Computed values

Calculations on a sheet of Sn2SSe with SCAN yield an ionization potential (IP) of 4.39 eV.